Computed values

With DFT-r2SCAN, we obtain for CmIrH6 (R-3m) a DOS effective mass m_d* of the conduction band of 1.7 m_e, a N_C (300 K) of 5.7e+19 cm^-3, an energy separation to the next conduction band of the same spin of 0.30 eV, a m_h* of 0.48 m_e, a density of states effective mass of holes of 0.58 m_e and an effective valence band density of states (300 K) of 1.1e+19 cm^-3.